Formula	Space group	Case	Theory	Remark	Result
VW$_2$Mo$_2$	C2/m	-	r2SCAN	-	average volume per atom 15.3 Å^3/atom
Y11Nb3O24	P1	-	r2SCAN	signs depend on the cell's orientation	EO coefficient r31 -1.19 pm/V; EO coefficient r42 -0.93 pm/V; EO coefficient r12 0.74 pm/V; EO coefficient r63 -0.68 pm/V; EO coefficient r52 -0.67 pm/V; EO coefficient r13 0.63 pm/V
Sc$_3$Au$_2$Zn$_9$	Immm	-	r2SCAN	-	bare plasma frequency ω$_{pl}$ 4.44 eV; √⟨v_F²⟩ 5.15 ×10⁵ m/s; figure of merit ρ$_{0λ}$ 13.9 ×10⁻¹⁶ Ω m²; lowest free-carrier plasma energy 3.78 eV; largest principal plasma frequency 4.81 eV; ρλ product along the best axis 11.9 ×10⁻¹⁶ Ω m²
TbOCl	P4/nmm	n-type conduction	r2SCAN with spin–orbit coupling	-	maximum S²σ/τ at 300 K for abs(S) ≥ 100 μV/K 3.1 ×10¹⁰ W/(m K² s)